Simulation summary

| Compound | Symmetry | Theory | Result |
|---|---|---|---|
| TlCr₃O₈ | C2/m | HSE | max abs(m) in Cr atomic spheres 2.36 Bohr magnetons |
| Cs₂PbCrCl₆ | I4/m | HSE | max abs(m) in Cr atomic spheres 3.46 Bohr magnetons |
| Rb₂NaTiF₆ | Immm | HSE | max abs(m) in Ti atomic spheres 0.72 Bohr magnetons |
| K₆Na₂MnW₆O₂₄·12H₂O | R3̄m | HSE | max abs(m) in Mn atomic spheres 2.75 Bohr magnetons |